Calculated properties

intermetallic MgIr5Al4 (P4/mmm) by DFT (r2SCAN) -> states at the Fermi level per eV per atom of its element (Ir 5d) 0.14, states at the Fermi level per eV per atom of its element (Al 3p) 0.061
Cs2MnC2O6 (R-3m) by r2SCAN+U -> quadrupole coupling size (Mn) 21.8 MHz, highest NQR line (Mn) 6.53 MHz, field gradient Vzz (C) 2.83 ×10²¹ V/m², field gradient's asymmetry (C) 0.00, field gradient Vzz (O) -13.5 ×10²¹ V/m², field gradient's asymmetry (O) 0.94
Cr2VO5 (I41/amd) by r2SCAN+U -> mean on site force constant (Cr) 333 N/m, mean on site force constant (V) 572 N/m, mean on site force constant (O) 243 N/m
double perovskite IrLa2NaO6, T = 300 K by DFT (r2SCAN) -> lattice thermal conductivity within one 100 nm grain (a) 2.1 W/(m K), lattice thermal conductivity within one 100 nm grain (b) 2.2 W/(m K), lattice thermal conductivity within one 100 nm grain (c) 2.2 W/(m K)
titanium cobalt aluminum silicide Ti3CoAl3Si2 (P-62m) by DFT (r2SCAN) -> site moments (Ti) 0.45 μB, site moments (Co) 0.60 μB, site moments (Si) -0.03 μB
Cs2Na3LiSbAs (Pm) by hybrid DFT (HSE06) -> lowest optical phonon at the zone centre (negative if imaginary) 29.13 cm⁻¹
InSiTe3 (P-31m), (0001) plane strained biaxially by +0.8% by DFT-LDA (remark: doubtful: the gap is so narrow that the bands may be crossed or inverted) -> theoretical band gap 0.13 eV
BaCO3 (R3m), holes by r2SCAN + spin-orbit coupling -> Seebeck coefficient at 300 K (doping 1e+18 per cm³) 647 μV/K, Seebeck coefficient at 300 K (doping 1e+19 per cm³) 449 μV/K, Seebeck coefficient at 300 K (doping 1e+20 per cm³) 256 μV/K, Seebeck coefficient at 300 K (doping 1e+21 per cm³) 98 μV/K
niobium nickel silicide Nb2Ni3Si4 (P-3m1) by OFR2 -> theoretical band gap 0.00 eV
CsCo2PdCl8 (R-3) by r2SCAN+U+rVV10 -> effective density of valence states at 300 K 6e+19 per cm³, distance to the next valence band of its spin 0.36 eV, distance to the valence top of the other spin 0.58 eV
AuAg3 (Pmm2) by DFT (r2SCAN) -> density of states within about 0.2 eV of the Fermi level 0.237 states/eV per atom, mean Fermi velocity 12.11 10⁵ m/s
scandium nitride Sc2N (P63mc) by hybrid DFT (HSE06) (remark: doubtful: it includes the strain energy of another functional's geometry) -> formation energy -1.36 eV/atom